Calculated properties

HfVSn4 (I4/mcm, No. 140)
functional: r2SCAN with spin–orbit coupling
spin magnetisation: 0.08 T

In2AlAs2Bi (Imm2)
functional: PBEsol
remark: metallic, and in good metals electrons carry most of the heat; the lattice part leaves out scattering by electrons, so may be too high
min. optical phonon freq. at Γ (imag. as negative): 30.17 cm-1
directionally averaged lattice thermal conductivity κL at 300 K: 6.496 W/m-K
direction-averaged lattice contribution to the thermal conductivity at 300 K with every element isotopically pure: 6.500 W/m-K

RbCuI2Br6 (P-1)
functional: r2SCAN+rVV10
hole effective mass along [10−1]: 3.4 m_e
hole effective mass at 3° from the normal to the ac plane: 4.9 m_e
effective hole mass 7° away from the [101] direction: 8.5 m_e

PtSTe/PtTeSe heterobilayer
functional: r2SCAN+rVV10 with HSE06 band edges
CBO (PtSTe − PtTeSe): 0.528 eV

Ba2MgSbAs (Cmc2_1, No. 36)
functional: r2SCAN with spin–orbit coupling
remark: The undoped crystal's own electrons and holes change the coefficient by 10 μV/K or more up to 10¹⁸ per cm³ at 900 K, and the second set's often at heavier doping and lower temperature too. Those values hang on the gap, and on giving electrons and holes the same relaxation time. r2SCAN usually makes a gap too narrow. HSE06 gives these bands a gap of 1.24 eV
undoped Seebeck coefficient α at 600 K (scattering rate ∝ DOS): -513 μV K⁻¹
undoped Seebeck coefficient α at 900 K (scattering rate ∝ DOS): -425 μV K⁻¹

Mg2Mn2S3Se (R3m)
functional: r2SCAN
remark: not the ground state
magnetic moment per atom: 1.25 μB per atom

InB (P21)
functional: r2SCAN
average volume per atom: 17.6 Å^3/atom

GaAl2As3 (I-4m2, No. 119), (110) biaxial strain, ε = +1.2%
functional: PBEsol
average volume per atom: 23.1 Å^3/atom

CuAlP2S6 (R3, No. 146), temp. 300 K
functional: r2SCAN+rVV10
cubic-to-harmonic force ratio in percent at classical thermal displacements: 16
percentage contribution of four-phonon processes to the scattering of heat-carrying phonons: 11
coherences' conductivity κC as a percentage of total lattice thermal conductivity: 3

TiWCAs (P-6m2, No. 187)
functional: r2SCAN
electronic density of states near the Fermi level (within about 0.2 eV): 0.388 states/eV per atom

ordered Ag2Ga2.5Al0.5 (P2/m, No. 10)
functional: r2SCAN
zz component of the Al electric-field-gradient tensor in its principal axis system: -0.54 ×10²¹ V/m²
EFG asymmetry parameter η at the Al site: 0.09
magnitude of CQ(Al): 1.90 MHz
highest zero-field quadrupole resonance frequency of the Al nuclei: 0.569 MHz

Pnma CaH2(001) on Fd-3m Ge(111)
functional: r2SCAN+rVV10 with HSE06 band edges
VBO (CaH2 − Ge): -1.58 eV
CBO (CaH2 − Ge): 1.88 eV

LiMgPaS4 (Imma)
functional: r2SCAN
CBM effective mass: 6.50 m_e

Pa3TeI7 (P3m1, No. 156)
functional: r2SCAN+rVV10
shortest Pa–Te distance: 3.07 Å
shortest Pa–I distance: 3.09 Å

CoPt2Te6 (P-31m, No. 162)
functional: r2SCAN+rVV10
Co 3d orbital occupancy per atom: 8.0
band center ε_3d − EF of occupied Co states: -1.84 eV
Pt 5d orbital occupancy per atom: 8.8
band center ε_5d − EF of occupied Pt states: -4.15 eV
Te 5s orbital occupancy per atom: 1.9
band center ε_5s − EF of occupied Te states: -11.79 eV

Sc2GeAs (Cmcm, No. 63)
functional: r2SCAN
calculated energy band gap: 0.00 eV

europium disilicide/silicon(001) metal-semiconductor junction, with interfacial Te
functional: r2SCAN
γ_int: 1.06 J/m2

MnRh2Pt (P4/mmm, No. 123)
functional: r2SCAN
shortest Mn–Rh distance: 2.71 Å
shortest Rh–Pt distance: 2.71 Å

Bi3ScO6 (P2_1/c, No. 14)
functional: r2SCAN
zz component of the Sc electric-field-gradient tensor in its principal axis system: 1.08 ×10²¹ V/m²
EFG asymmetry parameter η at the Sc site: 0.35
magnitude of CQ(Sc): 5.73 MHz
highest zero-field quadrupole resonance frequency of the Sc nuclei: 1.21 MHz

ScTeS (Cmcm, No. 63)
functional: r2SCAN+rVV10
L* value: 65
redness (a*): -5
CIELAB b*: 5
CIELAB chroma: 7

amorphous AlO (atomic ratio Al:O = 40:60), substitutional gallium impurity at the aluminum site
functional: HSE06
remark: this method missed its lab check; a learned potential made the glass; often inside a band
spread (1σ) across sites of the vertical defect level above Ev for charge -1 to -2: 0.28 eV

ordered LaIn0.2Ga0.8 (P4/mmm, No. 123)
functional: r2SCAN
imaginary part of the interband dielectric function at 3 eV: 10
imaginary part of the interband dielectric function at 5 eV: 6.7

Ag4InBi (F-43m)
functional: r2SCAN
elastic constant C11: 93.8 GPa
elastic constant C12: 68.1 GPa
elastic constant C44: 26.4 GPa

Sr12As5N2 (C2/m, No. 12)
functional: r2SCAN+rVV10
elastic constant C46: 2.9 GPa